{"formula": "Cu2ZnSnSe4", "sg": "I-42m", "case": "interstitial H", "xc": "r2SCAN with HSE06 band edges", "(+/0) donor level above the valence band [eV]": 0.60, "(+/0) donor level below the conduction band [eV]": 0.01}
{"formula": "ordered Ba0.2Ca0.8O", "sg": "C2/m, monoclinic", "case": "lattice fixed to that of BaSr4O5", "xc": "PBE0-1/3", "calculated minimum direct band gap [eV]": 6.008}
{"formula": "beta-BiNbO4", "case": "lead replacing bismuth (PbBi), Wyckoff site 2i, x = 0.27, y = 0.12, z = 0.63", "xc": "r2SCAN with HSE06 band edges", "(+/−) transition level above the valence band [eV]": 0.96, "(+/−) transition level below the conduction band [eV]": 2.89}
{"formula": "AuPd2Sn2Sb (gold palladium tin antimonide)", "sg": "R-3m, rhombohedral", "xc": "GGA-PBEsol", "ħω_p (directional average) [eV]": 5.400, "in-plane Drude plasma frequency [eV]": 4.908, "ω_p ∥ c [eV]": 6.269, "ρ_0λ averaged over transport directions [10⁻¹⁶ Ω m²]": 13.84, "ρ_0λ within the basal plane [10⁻¹⁶ Ω m²]": 16.67, "c-axis resistivity–mean free path product [10⁻¹⁶ Ω m²]": 10.34}
{"formula": "GeSiAsP", "sg": "P3m1, trigonal", "xc": "r2SCAN+rVV10 shifted to the HSE06 gap", "refractive index in the long-wavelength limit": 3.19, "high-frequency dielectric constant": 10.2, "589 nm refractive index": 3.75, "long-wavelength birefringence": 0.201, "birefringence at 589 nm": 0.000, "energy at which direct absorption first reaches 1 per micrometre [eV]": 2.16}
{"formula": "Co6IrPd", "sg": "Fm-3m", "case": "double counting: fixed, bands: pbesol, kelvin: 600", "xc": "PBEsol+DMFT at 600 K with a fixed double counting, paramagnetic", "paramagnetic DMFT band gap [eV]": 0.0, "DMFT mass renormalization": 2.30, "Sommerfeld coefficient γ per formula unit from DMFT [mJ/(mol K²)]": 119.8, "maximum persistent local magnetic moment along one axis in the paramagnetic state (DMFT) [Bohr magnetons]": 0.90, "largest DMFT instantaneous on-site magnetic moment (z component) [Bohr magnetons]": 1.68}
{"formula": "C8H12Br2N5ORe", "sg": "P-1, triclinic", "xc": "r2SCAN+rVV10 shifted to the HSE06 gap", "refractive index in the long-wavelength limit": 1.88, "high-frequency dielectric constant": 3.53, "589 nm refractive index": 1.95, "long-wavelength birefringence": 0.175, "birefringence at 589 nm": 0.218, "constringence": 16}
{"formula": "intermetallic RhPdZnIn", "sg": "Cmm2, orthorhombic", "xc": "PET-OMat-S (machine-learned potential)", "remark": "doubtful: it relaxed to a cell whose proportions differ from the given one's by over 8%", "atomic volume [Å^3/atom]": 15.8}
{"formula": "intermetallic Y2Ga9Sn", "sg": "P4/mmm, tetragonal", "xc": "r2SCAN meta-GGA", "energy width ΔE of the hyperbolic window [eV]": 0.00, "mean interband ε″ (800–2500 nm)": 91}
{"formula": "rocksalt NbC", "sg": "Fm-3m, cubic", "case": "+2.25% uniaxial deformation along [111]", "experiment": "unstrained NbC (Fm-3m): zone-centre TO phonon 567 cm⁻¹ (zone-centre optical mode, TO and LO not distinguished)", "xc": "r2SCAN meta-GGA", "remark": "without LO-TO splitting", "highest phonon wavenumber at q = 0 (without LO–TO splitting) [cm^-1]": 500}
{"formula": "Sr4SiP4", "sg": "P42/nmc, tetragonal", "case": "T = 300 K", "xc": "r2SCAN+rVV10", "50% thermal conductivity accumulation frequency at 100 nm grain size [cm^-1]": 55, "90% thermal conductivity accumulation frequency at 100 nm grain size [cm^-1]": 118}
{"formula": "CrOBr", "sg": "Pmmn, orthorhombic", "xc": "r2SCAN + SOC", "magneto-crystalline anisotropy energy density K_MCA [MJ/m³]": 0.063, "magnetocrystalline energy [meV per magnetic atom]": 0.021, "magnetic polarization J (spin only) [T]": 0.67}
{"formula": "C14H12N2O6", "sg": "P21/c, monoclinic", "xc": "r2SCAN+rVV10", "electron band mass [mₑ]": 8.40}
{"formula": "LaAgHf2N4 (lanthanum silver hafnium nitride)", "sg": "P-3m1, trigonal", "xc": "r2SCAN meta-GGA", "atomic volume [Å^3/atom]": 14.7}
{"formula": "CoVTe2", "sg": "P21/c", "xc": "r2SCAN+rVV10", "maximum spin moment within an atomic sphere [Bohr magnetons]": 1.84, "energy by which the best altermagnetic configuration is favored over the best non-altermagnetic one [meV per magnetic atom]": -58}
{"formula": "Rb2SiF6", "sg": "Fm-3m, cubic", "xc": "GW (G0W0 from r2SCAN)", "calculated VBM–CBM gap [eV]": 12.51}
{"formula": "SrPb4Se5 (strontium lead selenide)", "sg": "Immm, orthorhombic", "xc": "GGA-PBEsol", "atomic volume [Å^3/atom]": 28.7}
{"formula": "Cs5IF4", "sg": "C2/m, monoclinic", "xc": "r2SCAN+rVV10", "Cs–F nearest-neighbor distance [Å]": 2.84, "Cs–I nearest-neighbor distance [Å]": 3.82}
{"formula": "Rb2BaUSe4 (rubidium barium uranium selenide)", "sg": "P2/m, monoclinic", "xc": "r2SCAN+rVV10", "occupation n_4p per Rb atom": 6.0, "occupied Rb 4p band center relative to the valence band maximum [eV]": -11.34, "occupation n_5p per Ba atom": 6.0, "occupied Ba 5p band center relative to the valence band maximum [eV]": -12.77, "occupation n_6d per U atom": 2.3, "occupation n_5f per U atom": 2.9}
{"formula": "intermetallic LiVCoAl", "sg": "F-43m, cubic", "case": "-2.4% equibiaxial strain in (001)", "xc": "PET-OMat-S (machine-learned potential)", "frequency of the lowest Γ-point optical mode (negative values denote imaginary frequencies) [cm^-1]": 233.1}
{"formula": "Pt2Ag2B (platinum silver boride)", "sg": "P4/mbm, tetragonal", "xc": "r2SCAN meta-GGA", "Re(ε) at 633 nm": 10, "ε″(633 nm)": 12}
{"formula": "SI2O6", "sg": "C2/c, monoclinic", "xc": "r2SCAN+rVV10", "E_hull [meV atom⁻¹]": 0.0, "cohesion energy [eV per atom]": 3.28, "D_calc [g/cm3]": 4.44, "formation enthalpy with spin-orbit coupling [eV per atom]": -0.719}
{"formula": "crystalline NbZr on amorphous ZrO2 with 4.5 O/nm² between them", "xc": "r2SCAN with HSE06 band edges", "remark": "a learned potential made the glass; doubtful", "p-type Schottky barrier height [eV]": 4.314}
{"formula": "NiSb2Te5", "sg": "C2/m", "xc": "r2SCAN+rVV10", "net spin moment [Bohr magnetons per atom]": 0.00}
{"formula": "intermetallic La2Rh4ZnIn5", "sg": "Cmmm, orthorhombic", "xc": "r2SCAN meta-GGA", "ΔH_f [eV per atom]": -0.56}
{"formula": "NbO(PO4)", "sg": "Pna21", "xc": "r2SCAN meta-GGA", "index of refraction for a-polarized light": 1.914, "n (E ∥ b)": 1.948, "n (E ∥ c)": 2.023}
{"formula": "intermetallic La2Ni2In3", "sg": "C2/m, monoclinic", "xc": "r2SCAN meta-GGA", "remark": "metallic, and in good metals electrons carry most of the heat", "Pugh's ratio B/G": 2.78, "longitudinal sound velocity v_L [km/s]": 3.75, "v_t [km/s]": 1.85, "v_m [km/s]": 2.08, "Debye temperature [K]": 219, "κ_ph,min [W/m-K]": 0.52}
{"formula": "Rb2FeBr5 (rubidium iron bromide)", "sg": "I4mm, tetragonal", "xc": "PBE0-1/3", "remark": "not the ground state", "calculated VBM–CBM gap [eV]": 4.09}
{"formula": "chalcopyrite ZnSiN2", "case": "(101) surface, a half layer of N termination above Zn", "xc": "r2SCAN meta-GGA", "filled surface-state position with respect to the VB maximum [eV]": 1.53, "surface LUMO depth below the bulk conduction band minimum [eV]": 0.90, "directionally averaged tensile surface stress [N/m]": 0.3}
{"formula": "MgPt2Sn2", "sg": "Pmmn", "xc": "r2SCAN meta-GGA", "occupation n_5d per Pt atom": 9.2, "platinum 5d band centre (filled states only, Fermi level at zero) [eV]": -3.70, "occupation n_5s per Sn atom": 1.5, "tin 5s band centre (filled states only, Fermi level at zero) [eV]": -7.88, "occupation n_5p per Sn atom": 2.8, "tin 5p band centre (filled states only, Fermi level at zero) [eV]": -3.90}
{"formula": "NbTi3Si2Ge2", "sg": "Pm, monoclinic", "xc": "SevenNet-0 (machine-learned potential)", "remark": "without LO-TO splitting", "highest phonon wavenumber at q = 0 (without LO–TO splitting) [cm^-1]": 336}
{"formula": "Cu3SbTe4", "sg": "I-42m", "case": "interstitial O", "xc": "r2SCAN+rVV10", "lattice volume expansion due to a single oxygen interstitial [Å^3]": 7.0, "net spin moment change of the simulation cell after inserting one oxygen atom [Bohr magnetons]": 0.00}